compound  symmetry  theory  field gradient Vzz (Ba) [×10²¹ V/m²]  field gradient's asymmetry (Ba)  quadrupole coupling size (Ba) [MHz]  highest NQR line (Ba) [MHz]  field gradient Vzz (Ca) [×10²¹ V/m²]  field gradient's asymmetry (Ca)
Ba$_{3}$Ca$_{3}$As$_{4}$P$_{2}$  P$\bar{6}$2m, hexagonal  r2SCAN+rVV10  -5.26  0.08  30.0  15.0  -1.27  0.52